Calculations on PdAu8Sn2 (space group Immm) with r2SCAN yield a volume of the conventional unit cell (Z = 2) of 419.1 Å³.

With PET-OMAD-S (machine-learned potential), we obtain for hcp Y (space group P63/mmc) a volume of the conventional unit cell (2 atoms) of 62.65 Å³.